Simulation summary

1. VIr3 (P63/mmc, No. 194): r2SCAN cell volume (8 atoms) 110.2 Å³
2. Mg2CdAg3Cu2 (C222, No. 21): r2SCAN cell volume (Z = 2) 262.7 Å³
3. Ba2EuNiTa2O9 (I4/mmm, No. 139): r²SCAN+U cell volume (60 atoms) 796.2 Å³
4. CaZn2PCl3 (Pm, No. 6): r2SCAN cell volume (Z = 1) 173.7 Å³, volume per atom 24.81 Å³
5. trithorium tetranitride (Th3N4) (R-3m, No. 166): r²SCAN+rVV10 cell volume (hexagonal axes) 353.4 Å³, number of formula units Z 3
6. La4Cu4O4Se3S (P4mm): r2SCAN cell volume (16 atoms) 285.4 Å³
7. Sc2Ru4GaAl (P4/mmm, No. 123): r2SCAN cell volume 118.6 Å³, number of formula units Z 1
8. chalcopyrite silver aluminium diselenide: PET-MAD-S 1.6+D3(BJ) (machine-learned potential) cell volume 386.3 Å³, number of formula units Z 4